Calculated properties

BeP₂N₄ (beryllium phosphorus nitride) (I4̄) | HSE06 hybrid DFT | calculated minimum direct band gap 5.15 eV